Calculated properties

Within DFT (r2SCAN), Ga2VO4(AsO4) (space group Amm2) is found to have a unit cell volume of 271.4 Å³ and a number of atoms in the cell of 24.
Ca4CoO5 (space group P21/m) was studied in DFT (r2SCAN), where its unit cell volume (Z = 2) equals 262.2 Å³.
intermetallic TaHf2 (space group Fd-3m) was studied in DFT-PBE, where its unit cell volume equals 506.7 Å³ and its number of atoms in the cell equals 24.
Within DFT (r2SCAN), Nb3In (space group P4/mmm) is found to have a unit cell volume (4 atoms) of 75.39 Å³.